First-principles data

| Crystal | Space group | Case | Functional | Result |
|---|---|---|---|---|
| La₄CoZn₃ | P4/mmm | - | r²SCAN | unscreened plasma frequency 3.52 eV; rms band velocity at the Fermi level 3.93 ×10⁵ m/s; figure of merit ρ_0λ 17.2 ×10⁻¹⁶ Ω m²; ħω_p,min 2.58 eV; largest intraband plasma frequency 3.90 eV; ρλ product along the best axis 14.1 ×10⁻¹⁶ Ω m² |
| CuZnMnSnSe₄ | I4̄ | - | r²SCAN+rVV10 | centroid of the phonon DOS 134 cm^-1; Debye temperature from the mean phonon frequency 257 K; widest gap in the phonon density of states 0 cm^-1; vibrational energy at 0 K 25.0 meV atom⁻¹; specific heat at constant volume at 298 K 0.309 J/g·K |
| HfTiMo2O10 | P-1 | +2.4% uniaxial strain along [001] | HSE06 | cell volume per atom 16 Å³ per atom |
| LaCuZn | P6̄2m | - | r²SCAN | computed electronic band gap 0.0 eV |